DFT results

film of MgWO4 (11-1) on InTaO4 (11-1) by r2SCAN+rVV10 → work of separation 2.35 J/m², shortest distance across 1.93 Å, interface dipole -0.19 eV
MgPtPdGe (Pmmm) by PBEsol+DMFT → largest lasting moment of a d shell in the paramagnet 0.011 μB, largest instantaneous moment of a d shell 0.633 μB, mass enhancement of the quasiparticles 1.006
BaY2TiN4 (Cmcm) by r2SCAN meta-GGA → mean electron effective mass 0.43 electron masses
amorphous C23H25Si52 (mass density 2.187 g cm⁻³) by r2SCAN+rVV10 (remark: a learned potential made the glass) → electronic dielectric constant 9.87, static dielectric constant 12.9